Computed values

Task: estimate the r²SCAN result for CsLiZnSe2 (I-4m2) (remark: doubtful).
Answer: κ$_L$ along the c axis at 300 K 1.280 W/mK